Simulation summary

At the rev-vdW-DF2 level, Sr4Te3 (R-3m) shows a volume of the conventional unit cell (hexagonal axes) of 846.5 Å³ and a number of formula units Z of 3.

According to PET-MAD-S 1.6+D3(BJ) (machine-learned potential), H (Cmce) has a volume of the conventional unit cell (8 atoms) of 98.37 Å³.

According to r2SCAN meta-GGA, Fe2CuBe3 (C2/m) has a volume of the conventional unit cell (Z = 2) of 115.3 Å³.

According to PBE0, KSc(SO4)2 (R-3m) has a volume of the conventional unit cell (hexagonal axes, Z = 3) of 588.6 Å³.

At the DFT-LDA level, Mo3N4Ti (P-3m1) shows a volume of the conventional unit cell (8 atoms) of 76.63 Å³.

According to PBE+D3(BJ), Mo2S2SeTe (Pm) has a volume of the conventional unit cell of 235.7 Å³ and a number of atoms in the cell of 12.

At the r2SCAN meta-GGA level, delafossite CuGaO2 (R-3m) shows a volume of the conventional unit cell (hexagonal axes, 12 atoms) of 130.6 Å³.

At the r2SCAN meta-GGA level, LaO6SrTi2 (I-42m) shows a volume of the conventional unit cell (Z = 2) of 240.8 Å³.

According to r2SCAN meta-GGA, BaBiCs (P4/nmm) has a volume of the conventional unit cell (6 atoms) of 334.3 Å³.

At the r2SCAN meta-GGA level, Cd4Mg2S2Se3Te (Cm) shows a volume of the conventional unit cell (Z = 2) of 668.0 Å³.

According to DFT (PBEsol), MnRh3Ti4 (P4/mmm) has a volume of the conventional unit cell of 111.6 Å³, a number of atoms in the cell of 8 and a volume per atom of 13.95 Å³.

At the DFT (PBEsol) level, GeOTi3 (Pm-3m) shows a volume of the conventional unit cell of 66.47 Å³ and a number of atoms in the cell of 5.

At the MS2 level, perovskite O3TiY (Pnma) shows a volume of the conventional unit cell (20 atoms) of 230.0 Å³.

According to MACE-MPA-0 (machine-learned potential), AlCo4W (F-43m) has a volume of the conventional unit cell of 279.5 Å³ and a number of atoms in the cell of 24.

At the AM05 level, cubic double perovskite barium zinc tungstate shows a volume of the conventional unit cell of 531.2 Å³ and a number of atoms in the cell of 40.

At the r2SCAN meta-GGA level, In4LaMn (Pmma) shows a volume of the conventional unit cell of 294.1 Å³ and a number of formula units Z of 2.

According to r2SCAN meta-GGA, CN3Ti4 (C2/m) has a volume of the conventional unit cell of 154.8 Å³ and a number of atoms in the cell of 16.

According to r2SCAN+rVV10, LaN4SrTc (P21) has a volume of the conventional unit cell (14 atoms) of 239.3 Å³ and a volume per atom of 17.09 Å³.

According to r2SCAN+rVV10, C12H13NO3 (P21) has a volume of the conventional unit cell (Z = 2) of 513.3 Å³.

According to r2SCAN meta-GGA, HgO6TeTi (P-31c) has a volume of the conventional unit cell (Z = 2) of 229.1 Å³.

At the HSE06 hybrid DFT level, MoRuW2 (Fm-3m) shows a volume of the conventional unit cell of 241.9 Å³ and a number of formula units Z of 4.

According to vdW-DF3-opt1, CFe2ScSi (Cmcm) has a volume of the conventional unit cell (20 atoms) of 238.0 Å³.

According to DFT (PBE), PtCoO2 (R-3m) has a volume of the conventional unit cell (hexagonal axes) of 126.4 Å³, a number of formula units Z of 3 and a volume per atom of 10.53 Å³.

According to r2SCAN meta-GGA, As3Ca2Mg2Ni (P63/mmc) has a volume of the conventional unit cell (Z = 2) of 345.0 Å³.